* InGa₂AuP₄ in P4̄2m, No. 111: GFN1-xTB (tight binding) volume 23.1 Å³ per atom
* TiRh₂Fe in C2/m, No. 12: r²SCAN (remark: doubtful: it relaxed to a cell whose proportions differ from the given one's by over 8%) volume 13.9 Å³ per atom